Simulation summary

NaGaGe<sub>2</sub>O<sub>6</sub> pyroxene
functional: r²SCAN shifted to the HSE06 gap
zero-frequency electronic refractive index: 1.76
clamped-ion dielectric permittivity ε(∞): 3.10
index of refraction n for 589 nm light: 1.78
static electronic birefringence: 0.030
double refraction for 589 nm light: 0.031
V<sub>d</sub>: 48

RbKNiBr<sub>4</sub> (rubidium potassium nickel bromide) (P2<sub>1</sub>/m, No. 11)
functional: r²SCAN+U+rVV10 shifted to the HSE06 gap
zero-frequency electronic refractive index: 1.74
clamped-ion dielectric permittivity ε(∞): 3.03
index of refraction n for 589 nm light: 1.78
static electronic birefringence: 0.047
double refraction for 589 nm light: 0.056
V<sub>d</sub>: 22

C<sub>3</sub>H<sub>4</sub>N<sub>2</sub>O<sub>2</sub> (C2/c, No. 15)
functional: r²SCAN+rVV10 shifted to the HSE06 gap
zero-frequency electronic refractive index: 1.68
clamped-ion dielectric permittivity ε(∞): 2.82
index of refraction n for 589 nm light: 1.70
static electronic birefringence: 0.313
double refraction for 589 nm light: 0.333
V<sub>d</sub>: 46

CsNiNbO<sub>2</sub>F<sub>4</sub> (C2, No. 5)
functional: r²SCAN+U shifted to the HSE06 gap
zero-frequency electronic refractive index: 1.71
clamped-ion dielectric permittivity ε(∞): 2.94
index of refraction n for 589 nm light: 1.74
static electronic birefringence: 0.141
double refraction for 589 nm light: 0.162
V<sub>d</sub>: 33

InCrSe<sub>3</sub> (indium chromium selenide) (Cmc2<sub>1</sub>, No. 36)
functional: r²SCAN+rVV10 shifted to the HSE06 gap
zero-frequency electronic refractive index: 3.06
clamped-ion dielectric permittivity ε(∞): 9.36
index of refraction n for 589 nm light: 4.02
static electronic birefringence: 0.292
double refraction for 589 nm light: 0.296
photon energy at which the direct absorption coefficient reaches 1 μm⁻¹: 1.66 eV

GaTiTaO<sub>6</sub> (gallium titanium tantalum oxide) (P4<sub>2</sub>nm, No. 102)
functional: r²SCAN shifted to the HSE06 gap
zero-frequency electronic refractive index: 2.22
clamped-ion dielectric permittivity ε(∞): 4.91
index of refraction n for 589 nm light: 2.29
static electronic birefringence: 0.126
double refraction for 589 nm light: 0.133
V<sub>d</sub>: 24

Pb(N<sub>3</sub>)Br (Pnma, No. 62)
functional: r²SCAN shifted to the HSE06 gap
zero-frequency electronic refractive index: 2.29
clamped-ion dielectric permittivity ε(∞): 5.24
index of refraction n for 589 nm light: 2.41
static electronic birefringence: 0.477
double refraction for 589 nm light: 0.566
V<sub>d</sub>: 14

SrZnF4 (Cmc21)
functional: r²SCAN shifted to the HSE06 gap
zero-frequency electronic refractive index: 1.48
clamped-ion dielectric permittivity ε(∞): 2.19
index of refraction n for 589 nm light: 1.49
static electronic birefringence: 0.016
double refraction for 589 nm light: 0.016
V<sub>d</sub>: 98
expt.: SrZnF4 (I41/a): refractive index 1.455 (at 589 nm)